Calculated properties

Crystal, Symmetry, Case, Theory, Remark, Result
Ca3AgAl3Ge2, P-62m, -, r2SCAN meta-GGA, -, atomic volume 21.0 Å³ per atom
IrSi(010)/PtAs2(110) interface, -, -, r²SCAN+rVV10 with HSE06 band edges, this method failed a lab check: a barrier's change between two metals on one substrate, n-SBH 0.29 eV
Zn4SeS2Te, I-4, -, SevenNet-l3i5 (machine-learned potential), -, "speed of sound (shear waves, polycrystal) 2.210 km/s; elastic Debye temperature θD 258.6 K"
NiRb3O3, Cmcm, -, r²SCAN+U, -, atomic volume 21.5 Å³ per atom
Zn3AuSr4, Pmm2, -, r2SCAN meta-GGA, "metallic, and in good metals electrons carry most of the heat", bulk-to-shear modulus ratio 2.78; longitudinal sound velocity vL 2.95 km/s; sound velocity vT (shear mode) 1.45 km/s; average sound velocity 1.63 km/s; Debye temperature θD 155 K; theoretical minimum κL 0.33 W/mK
ZnCu2GeTe2S2, Fmm2, -, r2SCAN meta-GGA, "may be too low, without LO-TO splitting", phonon cut-off frequency ν_max 314 cm-1
Sr6Fe(CN2)2N3, P21212, at 300 K, r2SCAN meta-GGA, -, third-order force as a percentage of the second-order force for classical thermal displacements 18; 4ph percentage of the scattering rate of heat-carrying modes 19; off-diagonal contribution to lattice thermal conductivity in percent 22
AgCuC4N6, Amm2, -, HSE06 hybrid DFT, -, calculated Eg^dir 3.850 eV